Compound; Symmetry; Case; Theory; H2O adsorption energy (HSE06) [eV]; NH3 adsorption energy (HSE06) [eV]; ΔE_ad(H2O) − ΔE_ad(NH3) from hybrid DFT (HSE06) [eV]
MnGdO3; Pnma; (100) surface plane; the study of adsorption in HSE06 (starting from r2SCAN's structures); -0.94; -0.95; 0.00